- tetragonal HgPb4S3Se2 [I4mm]: HSE06 cell volume V (Z = 2) 535.1 Å³
- cubic Co4VZr [F-43m]: r²SCAN cell volume (Z = 4) 312.7 Å³
- rocksalt scandium monoselenide: LDA unit cell volume 152.0 Å³, number of atoms in the cell 8
- rhombohedral K5Rb3Br8 [R-3m]: r²SCAN+rVV10 cell volume V (hexagonal axes, 48 atoms) 1770 Å³
- cubic AgNa3I3Br [Pm-3m]: r²SCAN0 cell volume 243.4 Å³, number of atoms in the cell 8
- Ba3AgGaGeO8 [Cm]: r²SCAN+U unit cell volume 448.8 Å³, number of atoms in the cell 28
- trigonal Ti2S [P-3m1]: SevenNet-0 (machine-learned potential) cell volume V (Z = 1) 48.80 Å³
- tetragonal SnIn2Mg5 [I4/mmm]: r²SCAN cell volume V 359.5 Å³, number of atoms in the cell 16, volume per atom 22.47 Å³